Calculated properties

According to r2SCAN, MgCo6AsP3 (P-6m2) has a bulk modulus of 196 GPa.

According to r2SCAN, tetragonal F4HgYb (P4/mmm) has a net magnetic moment of 0.12 μB per atom.

According to r2SCAN, YAuGe (P63mc) has an absorption of a small sphere in water (400 to 700 nm) of 13 μm²/μm³ and an absorption of a small sphere in water (700 to 1350 nm) of 1.8 μm²/μm³.

According to r²SCAN + SOC, electrons in Ba2ZnGe2OS6 (P-421m) has a highest power factor over relaxation time (with a coefficient of at least 100 microvolt per K, 300 K) of 2.2 ×10¹⁰ W/(m K² s), a highest power factor over relaxation time (with a coefficient of at least 100 microvolt per K, 600 K) of 6.6 ×10¹⁰ W/(m K² s) and a highest power factor over relaxation time (with a coefficient of at least 100 microvolt per K, 900 K) of 17 ×10¹⁰ W/(m K² s).

At the a dielectric-dependent hybrid + SOC level, the NaSbO3/BiGaO3 heterojunction grown on SrTiO3(001) (remark: this method failed a lab check: barrier for electrons) shows an electron barrier from the first layer into the second of 1.57 eV.

According to r²SCAN + SOC, mobile holes (h⁺) in orthorhombic O8SnTi3 (Immm) has a highest power factor over relaxation time (300 K) of 6.0 ×10¹⁰ W/(m K² s), a highest power factor over relaxation time (600 K) of 16 ×10¹⁰ W/(m K² s) and a highest power factor over relaxation time (900 K) of 27 ×10¹⁰ W/(m K² s).

According to r2SCAN, rhombohedral Cs2O6PbSe2 (R-3m) has a volume of 20.6 Å³ per atom.

At the r²SCAN+rVV10 level, a tetragonal CdZnTe2(100) [zincblende (110)]/tetragonal CuInTe2(110) junction shows a work of separation of 0.85 J/m², a shortest distance across of 2.56 Å and an interface dipole of 0.01 eV.

According to r2SCAN, monoclinic Al3Co2La3 (C2/m) has a states at the Fermi level of 0.49 per eV per atom.

According to r2SCAN, triclinic MgMn4S6 (P-1) has a states at the Fermi level per eV per atom of its element (Mn 3d) of 0.12 and a states at the Fermi level per eV per atom of its element (S 3p) of 0.12.

At the r2SCAN level, wurtzite-derived GeMgN2 shows a density of 4.41 g/cm³, an energy above competing phases of -257 meV/atom and a cohesive energy of 4.51 eV/atom. When it is measured, the density is 4.41 g/cm³ (X-ray density, X-ray powder diffraction).

According to r²SCAN+rVV10, monoclinic AgBiBr6Cs (C2) has a hole mass (along b) of 5.1 m_e, a hole mass (at 7° from the normal to the bc plane) of 13 m_e and a hole mass (at 7° from c) of 38 m_e.

According to r2SCAN, orthorhombic AlBa3GaSi2 (Imm2) has an interband ε2 (0.5 eV) of 6.3, an interband ε2 (0.75 eV) of 7.5, an interband ε2 (1 eV) of 11, an interband ε2 (1.25 eV) of 12, an interband ε2 (1.5 eV) of 12 and an interband ε2 (2 eV) of 12.

At the r²SCAN with HSE06's shift level, amorphous Al0.58Hf0.25Si0.17OxNy (N/(N+O) = 0.19) (remark: a learned potential made the glass) shows a calculated Tauc gap of 4.681 eV and a refractive index at 633 nm of 1.865.

According to PBEsol, tetragonal Ga2Ni5Sb(100) (I4/mmm) (9.3 Å film) has a work function of 4.76 eV.

According to r2SCAN, rhombohedral Co3Mg2Si (R-3m) has a largest spin moment within a sphere of 1.58 μB.